Calculated properties

r2SCAN meta-GGA predicts that IrSrAs in I4₁md, No. 109 has an energy above the ground-state hull of 77 meV/atom, a cohesive energy of 4.75 eV per atom, a Fermi-level density of states of 0.48 per eV per atom, a band-structure Sommerfeld coefficient γ_band of 3.39 mJ/(mol K²), a density ρ of 8.66 g/cm³ and a heat of formation with spin-orbit effects included of -0.810 eV per atom.
r²SCAN+U gives β-MnNaO₂ a vibrational entropy S_vib at T = 50 K of 2.4 J/(mol K), a vibrational entropy S_vib at T = 100 K of 14.8 J/(mol K), a vibrational entropy S_vib at T = 200 K of 47.2 J/(mol K), a vibrational entropy S_vib at T = 298 K of 75.6 J/(mol K), a vibrational entropy S_vib at T = 600 K of 136.8 J/(mol K) and a vibrational entropy S_vib at T = 1000 K of 185.6 J/(mol K).
PBEsol+DMFT at 600 K with a fixed double counting gives In₂Ni₃S₂ in R3̄m, No. 166 a magnetic-ion character at the poorer band edge in DMFT, set to 0 if gapless or if a wide band determines the gap of 0.00 % and an electronic heat capacity coefficient by DMFT of 7.07 mJ/(mol K²).
PBEsol+DMFT gives Rh in P6₃/mmc, No. 194 a γ_el of 3.942 mJ/(mol K²). In the lab, Rh (fcc, Fm-3m) shows a Sommerfeld coefficient of 4.9 mJ/(mol K²).
PBEsol+DMFT predicts that PtCo₄Ru₂GeSi₄ in I4mm, No. 107 has a γ_el of 44.35 mJ/(mol K²).
PBEsol+DMFT gives HfNbO4 in I-4m2 a γ_el of 37.080 mJ/(mol K²).
r2SCAN meta-GGA gives Ga₆Ni₆Ca in Immm, No. 71 an energy above the ground-state hull of 22 meV/atom, a cohesive energy of 4.04 eV per atom, a Fermi-level density of states of 0.51 per eV per atom, a band-structure Sommerfeld coefficient γ_band of 15.6 mJ/(mol K²) and a density ρ of 7.72 g/cm³.
PBEsol+DMFT predicts that B2 RuTi (-4.5% strain applied along the [111] axis) has a γ_el of 1.338 mJ/(mol K²).